- triclinic BrCl$_3$CuGa (P1, no. 1): r²SCAN+rVV10 occupied Br 4p band centre relative to the VBM -3.31 eV, n(Cl 3p) per atom summed over filled states 5.4, occupied Cl 3p band centre relative to the VBM -3.96 eV
- rhombohedral HNbSeTe (R3m, no. 160): r²SCAN+rVV10 occupied Te 5p band centre relative to the VBM -2.45 eV, n(Se 4p) per atom summed over filled states 4.3, occupied Se 4p band centre relative to the VBM -2.60 eV
- orthorhombic AsBePSn (I2$_1$2$_1$2$_1$, no. 24): r2SCAN meta-GGA occupied As 4p band centre relative to the VBM -3.00 eV, n(P 3p) per atom summed over filled states 3.6, occupied P 3p band centre relative to the VBM -3.22 eV
- orthorhombic AgBr$_4$Rb$_2$Tl (Cmcm, no. 63): r²SCAN+rVV10 occupied Ag 4d band centre relative to the VBM -2.00 eV, n(Br 4p) per atom summed over filled states 5.6, occupied Br 4p band centre relative to the VBM -1.21 eV
- tetragonal Cs$_4$S$_4$Sn (P4$_2$/nmc, no. 137): r²SCAN+rVV10 occupied S 3p band centre relative to the VBM -0.87 eV
- trigonal CdCl$_6$RhTl (P312, no. 149): r²SCAN+rVV10 occupied Rh 4d band centre relative to the VBM -2.09 eV, n(Cl 3p) per atom summed over filled states 5.4, occupied Cl 3p band centre relative to the VBM -2.63 eV
- orthorhombic Cu$_3$Er$_2$KSe$_5$ (Cmcm, no. 63): r2SCAN meta-GGA occupied Se 4p band centre relative to the VBM -3.28 eV
- orthorhombic FrGdMnSe$_3$ (Cmcm, no. 63): r²SCAN+rVV10 occupied Se 4p band centre relative to the VBM -1.88 eV
- orthorhombic AlCs$_2$KP$_2$ (Ibam, no. 72): r²SCAN+rVV10 occupied P 3p band centre relative to the VBM -1.39 eV
- AlAsTe (P213): r2SCAN meta-GGA occupied Te 5s band centre relative to the VBM -11.48 eV, n(Te 5p) per atom summed over filled states 4.1, occupied Te 5p band centre relative to the VBM -3.17 eV
- rhombohedral ordered K$_{0.5}$Li$_{0.5}$PbBr$_3$ (R3, no. 146): r²SCAN+rVV10 occupied Br 4p band centre relative to the VBM -1.81 eV
- triclinic Au$_2$CuPS$_4$ (P1, no. 1): r2SCAN meta-GGA occupied S 3p band centre relative to the VBM -4.23 eV
- Tl2Y2HfSe6 (C2/m): r²SCAN+rVV10 occupied Se 4p band centre relative to the VBM -2.48 eV
- trigonal Cl$_6$CsKZr (P-31c, no. 163): r²SCAN+rVV10 occupied Cl 3p band centre relative to the VBM -1.04 eV
- triclinic Cl$_8$Cu$_2$SnTl (P-1, no. 2): r²SCAN+U+rVV10 occupied Sn 5s band centre relative to the VBM -8.91 eV, n(Sn 5p) per atom summed over filled states 1.8, n(Cl 3p) per atom summed over filled states 5.4, occupied Cl 3p band centre relative to the VBM -2.80 eV
- triclinic Br$_8$CsPb$_2$V (P-1, no. 2): r²SCAN+U+rVV10 occupied V 3d band centre relative to the VBM -1.58 eV, n(Br 4p) per atom summed over filled states 5.4, occupied Br 4p band centre relative to the VBM -1.78 eV
- Rb4SnS4 (P-43n): r²SCAN+rVV10 occupied S 3p band centre relative to the VBM -0.79 eV
- monoclinic GaKSe$_2$ (C2/c, no. 15): r²SCAN+rVV10 occupied Se 4p band centre relative to the VBM -1.69 eV
- LiTl2HgBr5 (Cmc21): r²SCAN+rVV10 occupied Br 4p band centre relative to the VBM -1.99 eV
- rhombohedral Bi$_2$SSe$_2$ (R3m, no. 160): r²SCAN+rVV10 occupied S 3p band centre relative to the VBM -2.41 eV
- orthorhombic ClGdSe (Pmmn, no. 59): r²SCAN+rVV10 occupied Cl 3p band centre relative to the VBM -2.93 eV
- hexagonal ordered Cs$_{0.5}$Rb$_{0.5}$GdS$_2$ (P-6m2, no. 187): r²SCAN+rVV10 occupied Gd 4f band centre relative to the VBM -3.70 eV, n(S 3p) per atom summed over filled states 4.9, occupied S 3p band centre relative to the VBM -1.27 eV
- triclinic C$_2$I$_9$La$_5$ (P-1, no. 2): r²SCAN+rVV10 occupied I 5p band centre relative to the VBM -3.23 eV